DFT results

Calculations on LiBr(110) (Fm3̄m) on top of Bi₂O₂Se(103) (I4/mmm), lattice match 2 with r2SCAN+rVV10 with HSE06 band edges yield a hole barrier from LiBr into Bi₂O₂Se of -1.06 eV and an electron barrier from Bi₂O₂Se into LiBr of 4.13 eV.
With r2SCAN+rVV10 with HSE06 band edges, we obtain for Ca₃BiN(110) (Pm3̄m) on top of PbZrO₃(100) (Pbam) a hole barrier from Ca₃BiN into PbZrO₃ of 2.73 eV.
Calculations on P2/c ScTaO4(110) on Pbcn CaB2O4(101) with r2SCAN+rVV10 with HSE06 band edges yield a hole barrier from ScTaO₄ into CaB₂O₄ of 0.89 eV and an electron barrier from CaB₂O₄ into ScTaO₄ of -0.54 eV.
Calculations on CuGaSe₂(110) (I4̄2d) on top of ZnGeAs₂(110) (I4̄2d) with r2SCAN+rVV10 with HSE06 band edges (remark: not checked against measurements) yield a hole barrier from CuGaSe₂ into ZnGeAs₂ of -0.44 eV and an electron barrier from ZnGeAs₂ into CuGaSe₂ of -0.09 eV.
With r2SCAN+rVV10 with HSE06 band edges, we obtain for Fm-3m NdN(100) on P-3m1 SrMg2As2(0001) (remark: 4f levels left out) a hole barrier from NdN into SrMg₂As₂ of -0.74 eV and an electron barrier from SrMg₂As₂ into NdN of -2.11 eV.
With r2SCAN+rVV10, we obtain for InGaAs₂(100) (P4̄m2) [zincblende (110)] on top of CdSe(110) (F4̄3m) (remark: not checked against measurements) a hole barrier from InGaAs₂ into CdSe of 0.80 eV and an electron barrier from CdSe into InGaAs₂ of 0.11 eV.
Calculations on F-43m CdTe(110) on Pm-3m SrTiO3(110) with r2SCAN+rVV10 with HSE06 band edges yield a hole barrier from CdTe into SrTiO₃ of 2.20 eV and an electron barrier from SrTiO₃ into CdTe of 0.15 eV.
With r2SCAN+rVV10 with HSE06 band edges, we obtain for BAs(111)B (F4̄3m) on top of PbTi₃O₇(001) (P2₁/m) a hole barrier from BAs into PbTi₃O₇ of 2.65 eV and an electron barrier from PbTi₃O₇ into BAs of 1.12 eV.
Calculations on I-42d ZnSnP2(110) on F-43m ScPtSb(110) with r2SCAN+rVV10 with HSE06 band edges yield a hole barrier from ZnSnP₂ into ScPtSb of -0.72 eV and an electron barrier from ScPtSb into ZnSnP₂ of 0.21 eV.
With r2SCAN+rVV10 with HSE06 band edges, we obtain for Si(111) (Fd3̄m) on top of BiPO₄(0001) (P3₁21) a hole barrier from Si into BiPO₄ of 2.36 eV.
With r2SCAN+rVV10 with HSE06 band edges, we obtain for InGaP₂(100) (P4̄m2) [zincblende (110)] on top of CaSnO₃(001) (Pnma) a hole barrier from InGaP₂ into CaSnO₃ of 2.54 eV and an electron barrier from CaSnO₃ into InGaP₂ of 0.108 eV.
With r2SCAN+rVV10 with HSE06 band edges, we obtain for Ba₂PbO₄(001) (I4/mmm) on top of Ba₂ZrO₄(001) (I4/mmm) a hole barrier from Ba₂PbO₄ into Ba₂ZrO₄ of 0.0853 eV and an electron barrier from Ba₂ZrO₄ into Ba₂PbO₄ of -2.12 eV.